First-principles data

| Formula | Space group | Theory | Result |
|---|---|---|---|
| Ba2Ni3N2 | #41 | GGA-PBEsol | unit-cell volume (28 atoms) 525.3 Å³; volume per atom 18.76 Å³ |
| CsSr4YAs4 | #11 | r²SCAN | unit-cell volume (Z = 2) 729.2 Å³ |